Calculated properties

Y3Co3Ga8 in #71 | r2SCAN | net magnetic moment: 0.00 μB per formula unit
CeRhH in #36 | r2SCAN | net magnetic moment: 0.8 μB per formula unit
Li2MgCdAs2 in P-4m2 | r2SCANh | net magnetic moment: 0.00 μB per formula unit
ZrTiSn in I4/mmm | HISS (remark: doubtful; other calculations of this phase find no net moment) | net magnetic moment: 1.30 μB per formula unit
BeNH in P4/nmm | rev-vdW-DF2 | net magnetic moment: 0.00 μB per formula unit
Sc3Pb2N2 in #166 | r2SCAN | net magnetic moment: 0.52 μB per formula unit
nitronium nitrate (N2O5) | r2SCAN+rVV10 | net magnetic moment: 0.00 μB per formula unit
Ag2ZnSiTe4 in I-4 | HSE06 | net magnetic moment: 0.00 μB per formula unit
Sc5Sb2Te2 in #64 | r2SCAN | net magnetic moment: 0.61 μB per formula unit
La2CuVO6 in #123 | PBEsol (remark: another spin order may be lower) | net magnetic moment: 0.77 μB per formula unit
Pd3Ni7 in #12 | optPBE-vdW | net magnetic moment: 5.44 μB per formula unit
MgNi6Ga6 in Immm | r2SCAN (remark: the magnetic order is undecided) | net magnetic moment: 0.62 μB per formula unit